Computed values

At the HSE level, the (110) surface of Be3N2 (Ia-3) (ending in Be2N over Be2N2, from the bulk band edges) shows a surface ionization energy of 5.86 eV.
According to GGA-PBEsol, a (110)-oriented surface of Cs₂KIrF₆ (Fm3̄m, #225) (t_film = 6.4 Å) has a surface ionization energy of 3.57 eV.
According to r²SCAN, a (101)-oriented surface of Ba₄Zr₃TiO₁₂ (P4/mmm, #123) (terminated by half a plane of BaO over ZrO₂, BaO and TiO₂, from the bulk band edges) has a surface ionization energy of 4.93 eV.
According to r²SCAN+rVV10, a (0001)-oriented surface of WMo₂Se₆ (P6̄m2, #187) (terminated by Se over Mo, Se and Se, from the bulk band edges) has a surface ionization energy of 5.17 eV.
At the r²SCAN level, the (10-1) surface of YRh3O6 (C2/m) shows a surface ionization energy of 4.40 eV.
According to r²SCAN, a (100)-oriented surface of SnGe₃S₆ (P2₁, #4) has a surface ionization energy of 6.00 eV.
At the r²SCAN level, a (312̄)-oriented surface of Tb₄N₂Se₃ (C2/m, #12) (terminated by N over Tb₄Se₃, from the bulk band edges) (remark: 4f levels left out) shows a surface ionization energy of 4.69 eV.
According to r²SCAN+rVV10, a (021)-oriented surface of C₁₆H₁₂N₂O₅Pb (C2/c, #15) (terminated by H (out of PbOH₂) over H (out of CH), CH (out of C₂H₄), C (out of C₂O), half a plane of C, CH, H, CO (out of C₂O), CH₃ (out of C₂H₄), C, CH, C (out of CH), C₂N, PbOH (out of PbOH₂) and N, from the bulk band edges) has a surface ionization energy of 4.84 eV.
According to HSE, a (010)-oriented surface of lithium tetrabromogallate (LiGaBr₄) (P2₁/c, #14) (terminated by 2 Br (out of GaBr₃) over GaBr (out of GaBr₃), Br, Li, Li, Br and GaBr₃, from the bulk band edges) has a surface ionization energy of 8.04 eV.
According to r²SCAN, a (110)-oriented surface of CdBeS₂ (I4̄2d, #122) (terminated by S over CdBe, from the bulk band edges) has a surface ionization energy of 6.38 eV.
At the HSE level, a (110)-oriented surface of YMoN₃ (C2/c, #15) (terminated by half a plane of N over Y, from the bulk band edges) shows a surface ionization energy of 6.29 eV.
According to HSE, a (010)-oriented surface of Ba₂GdCl₇ (P2₁/c, #14) (terminated by Ba over Cl and Cl, from the bulk band edges) has a surface ionization energy of 7.11 eV.
At the r²SCAN level, the (001) surface of Ca2(Se2O5)(SeO3) (P-1) (ending in O over SeO, from the bulk band edges) shows a surface ionization energy of 6.63 eV.
At the HSE level, a (001)-oriented surface of Cu₂CdGeTe₂Se₂ (C2, #5) (terminated by half a plane of Cd over Te, from the bulk band edges) shows a surface ionization energy of 5.21 eV.
According to HSE, a (100)-oriented surface of Mn₂GeS₄ (Pnma, #62) (terminated by Mn over 2 S, from the bulk band edges) has a surface ionization energy of 6.62 eV.
According to r²SCAN+rVV10, a two-dimensional structure of Ge₂PtSe₂Te₂ (C2/m, #12) (2L) has a surface ionization energy of 5.47 eV.